Calculated properties

Compound & Space group & Theory & Result \\
\hline
cubic VMo & Pm$\bar{3}$m, cubic & PET-OMAD-S (machine-learned potential) & conventional cell volume (2 atoms) 27.99 Å³; volume per atom 14.00 Å³ \\
orthorhombic Sc$_{3}$GeTe$_{2}$ & Fddd, orthorhombic & r²SCAN & conventional cell volume (96 atoms) 2310 Å³ \\
trigonal SrWF$_{6}$ & P312, trigonal & LDA & cell volume (8 atoms) 126.2 Å³ \\
monoclinic CaGe$_{2}$O$_{5}$ & - & rigid-ion Morse (force field) & volume of the unit cell 378.2 Å³; number of formula units Z 4 \\
monoclinic Mg$_{2}$Pd$_{8}$Ga & C2/m, monoclinic & r²SCAN & volume of the unit cell 332.0 Å³; number of atoms in the cell 22 \\
cubic V$_{2}$ReRu & Fm$\bar{3}$m, cubic & MS2 & unit cell volume 214.5 Å³; number of atoms in the cell 16 \\
orthorhombic sodium thiophosphate & Pmn2$_{1}$, orthorhombic & N12 & unit-cell volume (16 atoms) 404.6 Å³ \\
AgFeF5 & C2/c & r²SCAN+U & unit cell volume (28 atoms) 396.8 Å³; volume per atom 14.17 Å³ \\